Computed values

Pb(OH)I (space group #62), conduction-band electrons
functional: r2SCAN+SOC
thermopower at 300 K for a doping level of 1e+18 cm⁻³: -584 uV/K
thermopower at 300 K for a doping level of 1e+19 cm⁻³: -387 uV/K
thermopower at 300 K for a doping level of 1e+20 cm⁻³: -202 uV/K
thermopower at 300 K for a doping level of 1e+21 cm⁻³: -65 uV/K

HgAl2Te4 (space group I-4), electrons
functional: HSE06+SOC
thermopower at 300 K for a doping level of 1e+18 cm⁻³: -426 uV/K
thermopower at 300 K for a doping level of 1e+19 cm⁻³: -236 uV/K
thermopower at 300 K for a doping level of 1e+20 cm⁻³: -88 uV/K
thermopower at 300 K for a doping level of 1e+21 cm⁻³: -22 uV/K

CsTbS2 (space group #194), conduction-band electrons
functional: r2SCAN+SOC
thermopower at 300 K for a doping level of 1e+18 cm⁻³: -517 uV/K
thermopower at 300 K for a doping level of 1e+19 cm⁻³: -321 uV/K
thermopower at 300 K for a doping level of 1e+20 cm⁻³: -142 uV/K
thermopower at 300 K for a doping level of 1e+21 cm⁻³: -33 uV/K

ZnSc2Se4 (space group Fd-3m), electrons
functional: r2SCAN+SOC
remark: The undoped crystal's own electrons and holes change the coefficient by 10 μV/K or more up to 10¹⁸ per cm³ at 600 K and up to 10¹⁹ at 900 K, and the second set's often at heavier doping and lower temperature too. Those values hang on the gap, and on giving electrons and holes the same relaxation time. r2SCAN usually makes a gap too narrow. HSE06 gives these bands a gap of 0.85 eV
thermopower at 300 K for a doping level of 1e+18 cm⁻³: -308 uV/K
thermopower at 300 K for a doping level of 1e+19 cm⁻³: -136 uV/K
thermopower at 300 K for a doping level of 1e+20 cm⁻³: -41 uV/K

K2CdCr2O8·2H2O (space group #2), hole transport
functional: r2SCAN+SOC
thermopower at 300 K for a doping level of 1e+18 cm⁻³: 638 uV/K
thermopower at 300 K for a doping level of 1e+19 cm⁻³: 441 uV/K
thermopower at 300 K for a doping level of 1e+20 cm⁻³: 248 uV/K
thermopower at 300 K for a doping level of 1e+21 cm⁻³: 88 uV/K

AgTiO(AsO4) (space group C2/c), electrons
functional: HSE06+SOC
thermopower at 300 K for a doping level of 1e+18 cm⁻³: -537 uV/K
thermopower at 300 K for a doping level of 1e+19 cm⁻³: -342 uV/K
thermopower at 300 K for a doping level of 1e+20 cm⁻³: -173 uV/K
thermopower at 300 K for a doping level of 1e+21 cm⁻³: -79 uV/K

Ta2NiS5 (space group #63), conduction-band electrons
functional: r2SCAN+SOC
remark: The undoped crystal's own electrons and holes change the coefficient by 10 μV/K or more up to 10²⁰ per cm³ at 300 K, up to 10²⁰ at 600 K and up to 10²¹ at 900 K, and the second set's often at heavier doping and lower temperature too. Those values hang on the gap, and on giving electrons and holes the same relaxation time. r2SCAN usually makes a gap too narrow. HSE06 gives these bands a gap of 0.46 eV
thermopower at 300 K for a doping level of 1e+18 cm⁻³: -5 uV/K
thermopower at 300 K for a doping level of 1e+19 cm⁻³: -13 uV/K
thermopower at 300 K for a doping level of 1e+20 cm⁻³: -79 uV/K
thermopower at 300 K for a doping level of 1e+21 cm⁻³: -44 uV/K

NaAsF6 (space group #225), conduction-band electrons
functional: HSE06+SOC
thermopower at 300 K for a doping level of 1e+18 cm⁻³: -464 uV/K
thermopower at 300 K for a doping level of 1e+19 cm⁻³: -270 uV/K
thermopower at 300 K for a doping level of 1e+20 cm⁻³: -103 uV/K
thermopower at 300 K for a doping level of 1e+21 cm⁻³: -25 uV/K

LiBiO2 (space group Ibam), electrons
functional: HSE06+SOC
thermopower at 300 K for a doping level of 1e+18 cm⁻³: -560 uV/K
thermopower at 300 K for a doping level of 1e+19 cm⁻³: -362 uV/K
thermopower at 300 K for a doping level of 1e+20 cm⁻³: -165 uV/K
thermopower at 300 K for a doping level of 1e+21 cm⁻³: -37 uV/K

Rb2Te5 (space group #12), hole transport
functional: HSE06+SOC
thermopower at 300 K for a doping level of 1e+18 cm⁻³: 380 uV/K
thermopower at 300 K for a doping level of 1e+19 cm⁻³: 192 uV/K
thermopower at 300 K for a doping level of 1e+20 cm⁻³: 66 uV/K
thermopower at 300 K for a doping level of 1e+21 cm⁻³: 54 uV/K

Tl2HgSnTe4 (space group #121), conduction-band electrons
functional: r2SCAN+SOC
remark: The undoped crystal's own electrons and holes change the coefficient by 10 μV/K or more up to 10¹⁸ per cm³ at 300 K, up to 10¹⁹ at 600 K and up to 10¹⁹ at 900 K, and the second set's often at heavier doping and lower temperature too. Those values hang on the gap, and on giving electrons and holes the same relaxation time. r2SCAN usually makes a gap too narrow. HSE06 gives these bands a gap of 0.38 eV
thermopower at 300 K for a doping level of 1e+18 cm⁻³: -346 uV/K
thermopower at 300 K for a doping level of 1e+19 cm⁻³: -186 uV/K
thermopower at 300 K for a doping level of 1e+20 cm⁻³: -61 uV/K
thermopower at 300 K for a doping level of 1e+21 cm⁻³: -38 uV/K

Y3CuO6 (space group #2), hole transport
functional: r2SCAN+SOC
remark: The undoped crystal's own electrons and holes change the coefficient by 10 μV/K or more up to 10¹⁸ per cm³ at 900 K, and the second set's often at heavier doping and lower temperature too. Those values hang on the gap, and on giving electrons and holes the same relaxation time. r2SCAN usually makes a gap too narrow. HSE06 gives these bands a gap of 2.26 eV
thermopower at 300 K for a doping level of 1e+18 cm⁻³: 698 uV/K
thermopower at 300 K for a doping level of 1e+19 cm⁻³: 500 uV/K
thermopower at 300 K for a doping level of 1e+20 cm⁻³: 301 uV/K
thermopower at 300 K for a doping level of 1e+21 cm⁻³: 100 uV/K

BaMg2Ge2 (space group #139), hole transport
functional: HSE06+SOC
thermopower at 300 K for a doping level of 1e+18 cm⁻³: 0 uV/K
thermopower at 300 K for a doping level of 1e+19 cm⁻³: 0 uV/K
thermopower at 300 K for a doping level of 1e+20 cm⁻³: 2 uV/K
thermopower at 300 K for a doping level of 1e+21 cm⁻³: 12 uV/K

NbSiSb (space group #129), hole transport
functional: r2SCAN+SOC
remark: The undoped crystal's own electrons and holes change the coefficient by 10 μV/K or more up to 10²¹ per cm³ at 300 K, up to 10²¹ at 600 K and up to 10²¹ at 900 K, and the second set's often at heavier doping and lower temperature too. Those values, of which some even have their sign reversed, hang on the overlap, and on giving electrons and holes the same relaxation time. HSE06 gives these bands no gap
thermopower at 300 K for a doping level of 1e+18 cm⁻³: -7 uV/K
thermopower at 300 K for a doping level of 1e+19 cm⁻³: -7 uV/K
thermopower at 300 K for a doping level of 1e+20 cm⁻³: -7 uV/K
thermopower at 300 K for a doping level of 1e+21 cm⁻³: 3 uV/K

Sr2Mg3H10 (space group C2/m), holes
functional: r2SCAN+SOC
thermopower at 300 K for a doping level of 1e+18 cm⁻³: 593 uV/K
thermopower at 300 K for a doping level of 1e+19 cm⁻³: 396 uV/K
thermopower at 300 K for a doping level of 1e+20 cm⁻³: 209 uV/K
thermopower at 300 K for a doping level of 1e+21 cm⁻³: 66 uV/K

Bi4V2O11 (space group #8), conduction-band electrons
functional: r2SCAN+SOC
thermopower at 300 K for a doping level of 1e+18 cm⁻³: -562 uV/K
thermopower at 300 K for a doping level of 1e+19 cm⁻³: -365 uV/K
thermopower at 300 K for a doping level of 1e+20 cm⁻³: -184 uV/K
thermopower at 300 K for a doping level of 1e+21 cm⁻³: -65 uV/K

ferroelectric CsH2PO4, conduction-band electrons
functional: r2SCAN+SOC
thermopower at 300 K for a doping level of 1e+18 cm⁻³: -398 uV/K
thermopower at 300 K for a doping level of 1e+19 cm⁻³: -208 uV/K
thermopower at 300 K for a doping level of 1e+20 cm⁻³: -66 uV/K

BiIrSe (space group P213), holes
functional: r2SCAN+SOC
remark: The undoped crystal's own electrons and holes change the coefficient by 10 μV/K or more up to 10¹⁸ per cm³ at 600 K and up to 10¹⁹ at 900 K, and the second set's often at heavier doping and lower temperature too. Those values hang on the gap, and on giving electrons and holes the same relaxation time. r2SCAN usually makes a gap too narrow. HSE06 gives these bands a gap of 1.00 eV
thermopower at 300 K for a doping level of 1e+18 cm⁻³: 527 uV/K
thermopower at 300 K for a doping level of 1e+19 cm⁻³: 331 uV/K
thermopower at 300 K for a doping level of 1e+20 cm⁻³: 153 uV/K
thermopower at 300 K for a doping level of 1e+21 cm⁻³: 42 uV/K

InBr3 (space group C2/m), holes
functional: r2SCAN+SOC
thermopower at 300 K for a doping level of 1e+18 cm⁻³: 708 uV/K
thermopower at 300 K for a doping level of 1e+19 cm⁻³: 510 uV/K
thermopower at 300 K for a doping level of 1e+20 cm⁻³: 318 uV/K
thermopower at 300 K for a doping level of 1e+21 cm⁻³: 143 uV/K

PrOI (space group #129), conduction-band electrons
functional: r2SCAN+SOC
thermopower at 300 K for a doping level of 1e+18 cm⁻³: -648 uV/K
thermopower at 300 K for a doping level of 1e+19 cm⁻³: -450 uV/K
thermopower at 300 K for a doping level of 1e+20 cm⁻³: -254 uV/K
thermopower at 300 K for a doping level of 1e+21 cm⁻³: -87 uV/K

SbAsO4 (space group #11), conduction-band electrons
functional: r2SCAN+SOC
thermopower at 300 K for a doping level of 1e+18 cm⁻³: -612 uV/K
thermopower at 300 K for a doping level of 1e+19 cm⁻³: -414 uV/K
thermopower at 300 K for a doping level of 1e+20 cm⁻³: -228 uV/K
thermopower at 300 K for a doping level of 1e+21 cm⁻³: -84 uV/K

melilite-type Y2Be2GeO7, hole transport
functional: r2SCAN+SOC
remark: The holes are so heavy that they may hop rather than move in bands, which the calculation assumes
thermopower at 300 K for a doping level of 1e+18 cm⁻³: 787 uV/K
thermopower at 300 K for a doping level of 1e+19 cm⁻³: 589 uV/K
thermopower at 300 K for a doping level of 1e+20 cm⁻³: 392 uV/K
thermopower at 300 K for a doping level of 1e+21 cm⁻³: 202 uV/K

CsMo3Se3 (space group #176), hole transport
functional: HSE06+SOC
thermopower at 300 K for a doping level of 1e+18 cm⁻³: 0 uV/K
thermopower at 300 K for a doping level of 1e+19 cm⁻³: 3 uV/K

SeS (space group C2), holes
functional: r2SCAN+SOC
thermopower at 300 K for a doping level of 1e+18 cm⁻³: 548 uV/K
thermopower at 300 K for a doping level of 1e+19 cm⁻³: 352 uV/K
thermopower at 300 K for a doping level of 1e+20 cm⁻³: 168 uV/K
thermopower at 300 K for a doping level of 1e+21 cm⁻³: 54 uV/K